Calculated properties

## Sr8Pd5Au (I-4)
r2SCAN meta-GGA results
DOS(E_F): 0.40 per eV per atom

## CaMg3In7 (Cmcm)
r2SCAN meta-GGA results
DOS(E_F): 0.36 per eV per atom

## LaCoZn (C2/m)
r2SCAN meta-GGA results
DOS(E_F): 0.69 per eV per atom

## CuZnGa3 (C2/m)
r2SCAN meta-GGA results
DOS(E_F): 0.32 per eV per atom